When trigonal Sn2GeTe3 in P3m1 (temperature: 300) is calculated with DFT (PBEsol), the κL in the highest-conductivity direction (BTE, PBEsol, 300 K) is 1.89 W/(m·K), the average lattice thermal conductivity of the isotopically pure crystal at 300 K (BTE, PBEsol) is 1.85 W/(m·K), the proportion of heat-carrying phonon scattering caused by 4-phonon interactions at 300 K (Peierls-Boltzmann equation, DFT-PBEsol) is 20.1 %, the mean free path at which the normalised cumulative κph reaches 0.5 at 300 K in PBEsol BTE calculations is 5.2 nm, the phonon thermal conductivity in the a direction at 300 K from the BTE with PBEsol force constants is 1.89 W/(m·K) and the κL along b at 300 K (BTE, PBEsol) is 1.89 W/(m·K). When monoclinic Ca3As2O6 in P21/c (temperature: 300) is calculated with DFT (PBEsol), the κL in the highest-conductivity direction (BTE, PBEsol, 300 K) is 1.43 W/(m·K), the average lattice thermal conductivity of the isotopically pure crystal at 300 K (BTE, PBEsol) is 1.24 W/(m·K), the proportion of heat-carrying phonon scattering caused by 4-phonon interactions at 300 K (Peierls-Boltzmann equation, DFT-PBEsol) is 13.7 %, the mean free path at which the normalised cumulative κph reaches 0.5 at 300 K in PBEsol BTE calculations is 9.1 nm, the phonon thermal conductivity in the a direction at 300 K from the BTE with PBEsol force constants is 1.38 W/(m·K) and the κL along b at 300 K (BTE, PBEsol) is 1.12 W/(m·K).